wolframite-type TaGaO4 (temperature: 300, grain: 20) was studied in DFT (r2SCAN), where its r2SCAN-BTE phonon thermal conductivity at 300 K, maximised over all directions equals 11.78 W/(m K), its r2SCAN BTE phonon thermal conductivity κ_ph in the direction of poorest heat conduction at 300 K equals 7.00 W/(m K), its ratio of largest to smallest principal lattice thermal conductivity at 300 K from the phonon Boltzmann equation at the r²SCAN level equals 1.68, its Tr(κ_L)/3 of the isotopically pure material at 300 K (BTE, r2SCAN functional) equals 9.64 W/(m K), its ⟨Γ/ω⟩ (phonon BTE, r2SCAN, 300 K) equals 1.8 % and its ratio of coherence conductivity κ_c to total lattice thermal conductivity κ_L at 300 K (BTE with the r2SCAN functional) equals 5 %. SmMgCuAs2 (samarium magnesium copper arsenide) in P3m1 (temperature: 300) was studied in DFT (r2SCAN), where its r2SCAN-BTE phonon thermal conductivity at 300 K, maximised over all directions equals 2.21 W/(m K), its Tr(κ_L)/3 of the isotopically pure material at 300 K (BTE, r2SCAN functional) equals 1.78 W/(m K), its proportion of heat-carrying phonon scattering due to four-phonon interactions in an r2SCAN BTE calculation at 300 K equals 21 % and its κ-weighted median phonon MFP (r2SCAN, BTE, 300 K) equals 26.0 nm. Within DFT (r2SCAN), LaAgO2 (lanthanum silver oxide) in R-3m (temperature: 300) is found to have a r2SCAN-BTE phonon thermal conductivity at 300 K, maximised over all directions of 9.39 W/(m K), a r2SCAN BTE phonon thermal conductivity κ_ph in the direction of poorest heat conduction at 300 K of 7.86 W/(m K), a ratio of largest to smallest principal lattice thermal conductivity at 300 K from the phonon Boltzmann equation at the r²SCAN level of 1.20, a Tr(κ_L)/3 of the isotopically pure material at 300 K (BTE, r2SCAN functional) of 8.40 W/(m K), a ⟨Γ/ω⟩ (phonon BTE, r2SCAN, 300 K) of 2.6 % and a ratio of coherence conductivity κ_c to total lattice thermal conductivity κ_L at 300 K (BTE with the r2SCAN functional) of 1 %. Within DFT (r2SCAN), LaNa3OBr4 in P4/nmm (temperature: 300) is found to have a r2SCAN-BTE phonon thermal conductivity at 300 K, maximised over all directions of 2.56 W/(m K), a Tr(κ_L)/3 of the isotopically pure material at 300 K (BTE, r2SCAN functional) of 1.95 W/(m K), a proportion of heat-carrying phonon scattering due to four-phonon interactions in an r2SCAN BTE calculation at 300 K of 16 % and a κ-weighted median phonon MFP (r2SCAN, BTE, 300 K) of 9.4 nm.